formula	space group	method	result
orthorhombic CoYGe	Pnma	r2SCAN	unit cell volume (12 atoms) 214.3 Å³; volume per atom 17.86 Å³
Sm2CoMnO6	P21/c	PBE+U	unit cell volume (20 atoms) 233.4 Å³
monoclinic ordered Mg₀.₇₅Cd₀.₁₂₅Zn₀.₁₂₅O	C2/m	PBE	unit cell volume 326.2 Å³; number of atoms in the cell 32
Ta4Se7S	Cm	PBE+D3(BJ)	unit cell volume 508.5 Å³; number of formula units Z 2
orthorhombic BaB₂C₄	Cmcm	r2SCAN	unit cell volume 375.5 Å³; number of formula units Z 4
tetragonal YGaN₂	P-4m2	PET-OMat-S (machine-learned potential)	unit cell volume 59.81 Å³; number of formula units Z 1
tetragonal GaHg₂CuSe₄	I-4	GAM	unit cell volume (16 atoms) 451.2 Å³
orthorhombic PtNb₃Ta₂	Cmmm	r2SCAN+rVV10	unit cell volume (Z = 2) 207.3 Å³; volume per atom 17.27 Å³
ScBr3	C2/m	r2SCAN+D4	unit cell volume 493.9 Å³; number of atoms in the cell 16
CsCl-type FeSi	-	WC	unit cell volume (2 atoms) 20.63 Å³
Ir4GeSi3	Pm	r2SCAN	unit cell volume 116.2 Å³; number of formula units Z 1
InSbTe2	R3m	rVV10	unit cell volume (hexagonal axes) 417.0 Å³; number of formula units Z 3
hexagonal ReSTe	P-6m2	r2SCAN+rVV10	unit cell volume (6 atoms) 127.6 Å³
tetragonal GaIn₂PtZr₄	I4/mmm	PET-MAD-S 1.6 (machine-learned potential)	unit cell volume 646.7 Å³; number of formula units Z 4
orthorhombic AlCuPd₂Mg₂Y₃	Amm2	r2SCAN	unit cell volume 375.7 Å³; number of formula units Z 2
triclinic GaHoBr₆	P-1	r2SCAN+rVV10	unit cell volume 2652 Å³; number of atoms in the cell 80